Simulation summary

Within hybrid DFT (HSE06), YBaF5 (110) (C2/c, no. 15) (top layer F, then Ba, from the bulk band edges) is found to have a surface electron affinity of -0.69 eV.
Within hybrid DFT (HSE06), Mn2VI6 (C2/m) is found to have a sizes of the largest moments within atomic spheres (Mn) of 4.63 μB and a sizes of the largest moments within atomic spheres (V) of 2.71 μB.